First-principles data

## rhombohedral Zr$_{5}$P$_{2}$Te$_{4}$ in No. 166
r2SCAN+rVV10 results
elastic constant (C11): 138 GPa
elastic constant (C12): 40.2 GPa
elastic constant (C13): 33.6 GPa
elastic constant (C33): 82.6 GPa
elastic constant (C44): 29.5 GPa
elastic constant (C14): 7.6 GPa